Calculated properties

[r2SCAN] orthorhombic Y2AgGa [Amm2]: mean Bader effective charge Q_B of Y = 1.58 e, mean Bader effective charge Q_B of Ag = -1.59 e, mean Bader effective charge Q_B of Ga = -1.56 e
[r2SCAN] cubic Ca4Rh [Pm-3m]: shortest Ca–Rh distance = 2.79 Å, minimum Ca–Ca interatomic distance = 3.95 Å
[r2SCAN+rVV10 shifted to the HSE06 gap] triclinic C10H10N8Ni [P-1]: refractive index n at 39° from [100] (λ = 589 nm) = 1.67, refractive index at 589 nm in a direction 53° from the b axis = 1.89, n at 589 nm along the indicatrix axis 16° from the crystallographic c axis = 2.05
[r2SCAN] crystalline WZr deposited on a-HfO2, with 4.5 interfacial O atoms per nm² (remark: a learned potential made the glass; this method failed its lab check): effective work function = 3.591 eV
[SevenNet-l3i5 (machine-learned potential)] BiInO2S [P4mm]: formation energy per atom = -1.1 eV/atom
[r2SCAN+rVV10 with HSE06 band edges] tetragonal ordered Mg0.5Zn0.5Te [I-42d], N-on-Te substitution, in the growth environment that most promotes this defect: defect formation energy E^f for a mid-gap Fermi level = 1.47 eV
[WC] rhombohedral manganese selenide [R-3m]: maximum local spin moment = 3.980 Bohr magnetons
[r2SCAN] tetragonal Sc3TiIr4 [P4/mmm]: unscreened Drude ħω_p = 4.52 eV, smallest principal Drude plasma energy ħω_p = 3.24 eV, first (lowest) plasmon energy = 13.21 eV, localised surface plasmon Q factor (−ε_1/ε_2) for 633 nm light = 0.12, solar absorptance at zero transmittance = 41 %, T_lum (film thickness 10 nm) = 28 %
[r2SCAN] La2Zr3Ge4 [P21/c]: average volume per atom = 23 Å³/atom
[HSE06] NiMn2Te4 [Fd-3m]: calculated VBM–CBM gap = 0.0 eV
[r2SCAN] orthorhombic Fe3Co3Ni2 [Immm]: number of 3d electrons per iron atom in filled states = 6.6, normalized first moment of the occupied Fe 3d projected density of states about E_F = -3.39 eV, number of 3d electrons per cobalt atom in filled states = 7.8, normalized first moment of the occupied Co 3d projected density of states about E_F = -2.79 eV, number of 3d electrons per nickel atom in filled states = 8.8, normalized first moment of the occupied Ni 3d projected density of states about E_F = -2.27 eV
[r2SCAN+U+rVV10] CsYVCl6 [P312]: fully spin-polarised energy range at the top of the valence band = 2.44 eV, energy of the other spin channel's band edge above the conduction band minimum = 0.00 eV
[r2SCAN+rVV10] Fm-3m Cu(110) on I4/mcm Mo5Ge3(110): W_sep = 3.75 J m-2, d_min (film–substrate) = 2.35 Å, contact potential difference (CPD) = 0.00860 eV
[r2SCAN] tetragonal ScPt6Al [P4/mmm]: B_0 = 232 GPa
[r2SCAN] tetragonal V4MnRu3 [P4/mmm]: C11 = 318 GPa, C12 = 114 GPa, C13 = 117 GPa, C33 = 335 GPa, C44 = 98.3 GPa, C66 = 101 GPa
[r2SCAN+rVV10] hexagonal BaTaSe3 [P6_3/mmc]: bare plasma frequency ω_pl = 2.36 eV, r.m.s. Fermi speed = 4.74 ×10⁵ m/s, figure of merit ρ_0λ = 47.4 ×10⁻¹⁶ Ω m², minimum plasma frequency = 1.61 eV, ω_p,max = 3.40 eV, resistivity scaling figure of merit ρλ for the best axis = 27.5 ×10⁻¹⁶ Ω m²
[BEEF-vdW] trigonal BaOs2O6 [P-31m]: DOS near E_F (about ±0.2 eV) = 0.617 states/eV per atom
[r2SCAN] tetragonal NiAgIn4 [P4/mmm]: formation energy per atom = -0.1 eV/atom
[r2SCAN] titanium dioxide(B), T = 300 K: phononic part of the thermal conductivity = 8.3 W m⁻¹ K⁻¹, lattice thermal conductivity κ_pure of isotopically pure material = 8.3 W m⁻¹ K⁻¹, polycrystalline lattice thermal conductivity (100 nm grain size) = 5.4 W m⁻¹ K⁻¹, lattice thermal diffusivity α_L = 3.2 mm²/s, C_V = 2.57 MJ/(m³ K), heat-capacity-weighted mean anharmonic linewidth relative to frequency (%) = 2.9 [measured: TiO2 (phase not stated): thermal conductivity 8.8 W/(m K)]
[HSE06 with spin–orbit coupling] Ga0.5625In0.4375As/In0.4375Al0.375Ga0.1875As heterojunction, (001) orientation, at the in-plane lattice constant of In0.9375Al0.0625P: CBM of the second layer relative to the first layer = 0.356 eV, VBM of the first layer relative to the second layer = 0.214 eV, calculated E_g(first layer) = 0.677 eV, calculated E_g(second layer) = 1.25 eV
[r2SCAN] hexagonal CaAuSb [P6_3/mmc]: real part of the dielectric function at 633 nm = 11, absorptive part ε_2 of the complex permittivity for 633 nm light = 24
[r2SCAN] orthorhombic V2Si [Pnma]: bare plasma frequency ω_pl = 1.49 eV, r.m.s. Fermi speed = 2.17 ×10⁵ m/s, figure of merit ρ_0λ = 50.6 ×10⁻¹⁶ Ω m², minimum plasma frequency = 1.37 eV, ω_p,max = 1.65 eV, resistivity scaling figure of merit ρλ for the best axis = 39.0 ×10⁻¹⁶ Ω m²
[r2SCAN] orthorhombic BaOsO5 [Imm2]: m_e*[010] = 1.9 m₀, effective mass of electrons along the crystallographic a axis = 6.0 m₀, electron effective mass along c = 13 m₀
[r2SCAN+rVV10] rhombohedral KNdS2 [R-3m]: root-mean-square displacement of K along one axis at 0 K = 0.060 Å, root-mean-square displacement of Nd along one axis at 0 K = 0.036 Å, root-mean-square displacement of S along one axis at 0 K = 0.053 Å
[r2SCAN] tetragonal CeOS [P4/nmm]: number of 3p electrons per sulfur atom in filled states = 4.5, band center ε_3p − E_VBM of occupied S states = -1.96 eV
[r2SCAN with spin–orbit coupling] TiS3 [Cmcm], electrons (remark: The undoped crystal's own electrons and holes change the coefficient by 10 μV/K or more up to 10¹⁹ per cm³ at 600 K and up to 10²⁰ at 900 K, and the second set's often at heavier doping and lower temperature too. Those values, of which some even have their sign reversed, hang on the gap, and on giving electrons and holes the same relaxation time. r2SCAN usually makes a gap too narrow. HSE06 gives these bands a gap of 1.00 eV): Seebeck coefficient α for a doping density of 1e+18/cm³ at 600 K = -119 μV K⁻¹, Seebeck coefficient α for a doping density of 1e+19/cm³ at 600 K = -381 μV K⁻¹, Seebeck coefficient α for a doping density of 1e+20/cm³ at 600 K = -220 μV K⁻¹, Seebeck coefficient α for a doping density of 1e+21/cm³ at 600 K = -82 μV K⁻¹
[r2SCAN+rVV10] P42/nmc HfO2(001) on P-6m2 WC(10-10) (remark: this method missed its lab check): out-of-plane static permittivity of the film's bulk crystal = 16.9, bulk ε_∞ of the film material along the surface normal = 4.48
[HSE06] InAl2P2As [I-4m2], (100) surface, 8.0 Å film: surface energy = 0.8 J m-2
[r2SCAN] FeIrAl2 [Fm-3m]: volume-specific absorption cross-section σ_abs/V of a small sphere in H₂O (400–700 nm) = 19 μm²/μm³, volume-specific absorption cross-section σ_abs/V of a small sphere in H₂O (700–1350 nm) = 5.5 μm²/μm³
[r2SCAN] orthorhombic La7Co2Sn3 [Cmmm]: lightness in the CIE L*a*b* color space = 77, CIELAB red-green coordinate a* = 1, colour coordinate b* = 2, chroma (C*_ab) = 2
[HSE06] delta-Pd2Al3 [P-3m1], ε_biax = +1% in the (11-20) plane: softest optical mode frequency at q = 0 (negative if unstable) = 141.8 cm-1
[r2SCAN+rVV10] orthorhombic nickel disulfide [Pnnm]: mass per unit volume = 4.41 g/cm3, energy relative to competing phases = 11 meV per atom, cohesive energy per atom = 4.14 eV/atom [measured: NiS2 (vaesite, Pa-3): density 4.45 g/cm³ (calculated from X-ray cell)]